formula, symmetry, theory, result
NiAlIrO6, P-31c, r²SCAN+U, Ni 3d projected DOS at the Fermi level (states/eV per Ni atom) 0.093; Al 3p projected DOS at the Fermi level (states/eV per Al atom) 0.014; Ir 5d projected DOS at the Fermi level (states/eV per Ir atom) 0.86; O 2p projected DOS at the Fermi level (states/eV per O atom) 0.29
Ba4IrCuZn2, P-6m2, r²SCAN+rVV10, Ba 5d projected DOS at the Fermi level (states/eV per Ba atom) 0.68; Ir 5d projected DOS at the Fermi level (states/eV per Ir atom) 0.34; Cu 3d projected DOS at the Fermi level (states/eV per Cu atom) 0.043; Zn 3d projected DOS at the Fermi level (states/eV per Zn atom) 0.007
CaSc3Pt4, P4/mmm, r2SCAN meta-GGA, Ca 3d projected DOS at the Fermi level (states/eV per Ca atom) 0.24; Sc 3d projected DOS at the Fermi level (states/eV per Sc atom) 0.53; Pt 5d projected DOS at the Fermi level (states/eV per Pt atom) 0.21
MnPd5Ge, P4/mmm, r2SCAN meta-GGA, Mn 3d projected DOS at the Fermi level (states/eV per Mn atom) 0.19; Pd 4d projected DOS at the Fermi level (states/eV per Pd atom) 0.17; Ge 4s projected DOS at the Fermi level (states/eV per Ge atom) 0.079; Ge 4p projected DOS at the Fermi level (states/eV per Ge atom) 0.31
Hf4Cu2Zn5, P2/m, r2SCAN meta-GGA, Hf 5d projected DOS at the Fermi level (states/eV per Hf atom) 1.22; Cu 3d projected DOS at the Fermi level (states/eV per Cu atom) 0.16; Zn 3d projected DOS at the Fermi level (states/eV per Zn atom) 0.017
Sr14Al8As3, R-3, r2SCAN meta-GGA, Sr 4d projected DOS at the Fermi level (states/eV per Sr atom) 0.37; Al 3p projected DOS at the Fermi level (states/eV per Al atom) 0.19; As 4s projected DOS at the Fermi level (states/eV per As atom) 0.012; As 4p projected DOS at the Fermi level (states/eV per As atom) 0.042
Mo2Ni3Pt3, Immm, r2SCAN meta-GGA, Mo 4d projected DOS at the Fermi level (states/eV per Mo atom) 0.76; Ni 3d projected DOS at the Fermi level (states/eV per Ni atom) 0.92; Pt 5d projected DOS at the Fermi level (states/eV per Pt atom) 0.53
SrMgSn, P-62m, r2SCAN meta-GGA, Sr 4d projected DOS at the Fermi level (states/eV per Sr atom) 0.012; Sn 5s projected DOS at the Fermi level (states/eV per Sn atom) 0.001; Sn 5p projected DOS at the Fermi level (states/eV per Sn atom) 0.027
La2AlGe3, Imm2, r2SCAN meta-GGA, La 5d projected DOS at the Fermi level (states/eV per La atom) 0.50; La 4f projected DOS at the Fermi level (states/eV per La atom) 0.12; Al 3p projected DOS at the Fermi level (states/eV per Al atom) 0.16; Ge 4s projected DOS at the Fermi level (states/eV per Ge atom) 0.088; Ge 4p projected DOS at the Fermi level (states/eV per Ge atom) 0.19
Ca4Pd4Ga3, C2/c, r2SCAN meta-GGA, Ca 3d projected DOS at the Fermi level (states/eV per Ca atom) 0.32; Pd 4d projected DOS at the Fermi level (states/eV per Pd atom) 0.17; Ga 4s projected DOS at the Fermi level (states/eV per Ga atom) 0.047; Ga 4p projected DOS at the Fermi level (states/eV per Ga atom) 0.77
Ba2NiOsO6, Fm-3m, r²SCAN+U, Ba 5d projected DOS at the Fermi level (states/eV per Ba atom) 0.096; Ni 3d projected DOS at the Fermi level (states/eV per Ni atom) 0.045; Os 5d projected DOS at the Fermi level (states/eV per Os atom) 2.56; O 2p projected DOS at the Fermi level (states/eV per O atom) 0.50
MgPt2AuO6, Cmmm, r2SCAN meta-GGA, Pt 5d projected DOS at the Fermi level (states/eV per Pt atom) 0.52; Au 5d projected DOS at the Fermi level (states/eV per Au atom) 0.19; O 2p projected DOS at the Fermi level (states/eV per O atom) 0.12
ZrTiInAl, P4mm, r2SCAN meta-GGA, Zr 4d projected DOS at the Fermi level (states/eV per Zr atom) 0.93; Ti 3d projected DOS at the Fermi level (states/eV per Ti atom) 1.34; In 5s projected DOS at the Fermi level (states/eV per In atom) 0.016; In 5p projected DOS at the Fermi level (states/eV per In atom) 0.23; Al 3p projected DOS at the Fermi level (states/eV per Al atom) 0.16
Ti2Mn3Ga, P63/mmc, r2SCAN meta-GGA, Ti 3d projected DOS at the Fermi level (states/eV per Ti atom) 1.15; Mn 3d projected DOS at the Fermi level (states/eV per Mn atom) 0.57; Ga 4s projected DOS at the Fermi level (states/eV per Ga atom) 0.035; Ga 4p projected DOS at the Fermi level (states/eV per Ga atom) 0.20
MoMnFe4, F-43m, r2SCAN meta-GGA, Mo 4d projected DOS at the Fermi level (states/eV per Mo atom) 0.93; Mn 3d projected DOS at the Fermi level (states/eV per Mn atom) 0.28; Fe 3d projected DOS at the Fermi level (states/eV per Fe atom) 0.57
Li3Pt2In3, R3m, r2SCAN meta-GGA, Pt 5d projected DOS at the Fermi level (states/eV per Pt atom) 0.24; In 5s projected DOS at the Fermi level (states/eV per In atom) 0.065; In 5p projected DOS at the Fermi level (states/eV per In atom) 0.47
ZnInAl, Pm, r2SCAN meta-GGA, Zn 3d projected DOS at the Fermi level (states/eV per Zn atom) 0.010; In 5s projected DOS at the Fermi level (states/eV per In atom) 0.12; In 5p projected DOS at the Fermi level (states/eV per In atom) 0.31; Al 3p projected DOS at the Fermi level (states/eV per Al atom) 0.22
Fe2IrZn, P4/mmm, r2SCAN meta-GGA, Fe 3d projected DOS at the Fermi level (states/eV per Fe atom) 0.45; Ir 5d projected DOS at the Fermi level (states/eV per Ir atom) 0.45; Zn 3d projected DOS at the Fermi level (states/eV per Zn atom) 0.014
Ca2Co12As7, P-6, r2SCAN meta-GGA, Ca 3d projected DOS at the Fermi level (states/eV per Ca atom) 0.12; Co 3d projected DOS at the Fermi level (states/eV per Co atom) 0.34; As 4s projected DOS at the Fermi level (states/eV per As atom) 0.015; As 4p projected DOS at the Fermi level (states/eV per As atom) 0.10
Nb5Si3B, P63/mcm, r2SCAN meta-GGA, Nb 4d projected DOS at the Fermi level (states/eV per Nb atom) 0.70; Si 3p projected DOS at the Fermi level (states/eV per Si atom) 0.098; B 2p projected DOS at the Fermi level (states/eV per B atom) 0.13
V2WSi2, P4/mbm, r2SCAN meta-GGA, V 3d projected DOS at the Fermi level (states/eV per V atom) 1.07; W 5d projected DOS at the Fermi level (states/eV per W atom) 0.99; Si 3p projected DOS at the Fermi level (states/eV per Si atom) 0.062
SrSi6, Cmcm, r2SCAN meta-GGA, Sr 4d projected DOS at the Fermi level (states/eV per Sr atom) 0.28; Si 3p projected DOS at the Fermi level (states/eV per Si atom) 0.16
Sc5HfAg4, P4/mmm, r2SCAN meta-GGA, Sc 3d projected DOS at the Fermi level (states/eV per Sc atom) 0.88; Hf 5d projected DOS at the Fermi level (states/eV per Hf atom) 1.17; Ag 4d projected DOS at the Fermi level (states/eV per Ag atom) 0.054
Ca2Pt4SnGe3, P-4m2, r2SCAN meta-GGA, Ca 3d projected DOS at the Fermi level (states/eV per Ca atom) 0.31; Pt 5d projected DOS at the Fermi level (states/eV per Pt atom) 0.34; Sn 5s projected DOS at the Fermi level (states/eV per Sn atom) 0.075; Sn 5p projected DOS at the Fermi level (states/eV per Sn atom) 0.32; Ge 4s projected DOS at the Fermi level (states/eV per Ge atom) 0.050; Ge 4p projected DOS at the Fermi level (states/eV per Ge atom) 0.42